CrHf2S4 (C2/m) by r²SCAN → unit cell volume 266.8 Å³, number of formula units Z 2, volume per atom 19.06 Å³
Cu2FeSiSe4 (Fmm2) by SevenNet-0 (machine-learned potential) → cell volume V 686.8 Å³, number of atoms in the cell 32, volume per atom 21.46 Å³
MgCN2 (Pnma) by r²SCAN → unit cell volume 169.0 Å³, number of formula units Z 4
PbGeS3 (P21/c) by r2SCAN+rVV10 → unit cell volume 497.8 Å³, number of atoms in the cell 20
Zr5P10O28F14 (C2/m) by r2SCAN+rVV10 → conventional cell volume 1540 Å³, number of formula units Z 2, volume per atom 13.51 Å³
Ta4MoC5 (R-3m) by GGA-PBEsol → volume of the unit cell (hexagonal axes) 324.3 Å³, number of formula units Z 3
Hg3Mg2S4Se (Imm2) by r²SCAN → cell volume V 410.6 Å³, number of formula units Z 2
B2AlP2As (P3m1) by GGA-PBEsol → volume of the unit cell (Z = 1) 90.14 Å³
NbRuIrMo (Pmmm) by GGA-PBEsol → unit cell volume (Z = 1) 59.78 Å³, volume per atom 14.94 Å³
Ga4AlSb5 (I-4) by GGA-PBEsol → unit cell volume 574.7 Å³, number of atoms in the cell 20
CsCu6P2 (I4/mmm) by r²SCAN → volume of the conventional unit cell 322.4 Å³, number of formula units Z 2, volume per atom 17.91 Å³
LaYSc3 (C2/m) by r²SCAN → cell volume V 578.2 Å³, number of formula units Z 4
HfSiC2 (P3m1) by PET-OMAD-S (machine-learned potential) → volume of the conventional unit cell (8 atoms) 104.1 Å³
Sb4Se3S3 (P21/m) by r2SCAN+rVV10 → volume of the unit cell 528.0 Å³, number of formula units Z 2, volume per atom 26.40 Å³
Tl4HfS4 (I-4) by GGA-PBE → conventional cell volume 635.8 Å³, number of atoms in the cell 18, volume per atom 35.32 Å³
Ag2CuAsSe4 (I-42m) by r2SCAN+rVV10 → volume of the conventional unit cell 382.9 Å³, number of formula units Z 2
Zn2HfSiO6 (R3) by HSE → unit cell volume (hexagonal axes) 298.8 Å³, number of formula units Z 3, volume per atom 9.961 Å³
TaSe2 (tantalum diselenide) (P-6m2) by rVV10 → unit cell volume (12 atoms) 273.4 Å³, volume per atom 22.78 Å³
Sn2MoO6 (P21/c) by HSE → conventional cell volume 212.8 Å³, number of atoms in the cell 18, volume per atom 11.82 Å³
Na2LiVO4 (I-42m) by r²SCAN → unit cell volume (Z = 2) 210.7 Å³
Sr2BiTaO6 (Pmm2) by rev-vdW-DF2 → cell volume V 168.4 Å³, number of formula units Z 1
Y3Sc2Ga2N7 (R-3m) by r²SCAN → volume of the unit cell (hexagonal axes) 511.2 Å³, number of formula units Z 3, volume per atom 12.17 Å³
CeO2 (ceria) (I41/amd) by PET-OMat-S (machine-learned potential) → conventional cell volume (12 atoms) 218.4 Å³
B20 nickel monosilicide (P213) by SevenNet-0 (machine-learned potential) → cell volume 91.86 Å³, number of formula units Z 4